Calculated properties

At the first-order quasi-harmonic phonons in HSE06 (with r2SCAN's k-mesh correction) level, P6 Pd20 Pm3 (space group Fm-3m, No. 225) shows a volume at 300 K with vibrations by HSE06 of 15.97 Å³ per atom and a share of the positive part of the expansion at 300 K that modes with a negative Grüneisen parameter cancel, by HSE06 of 0.00 %.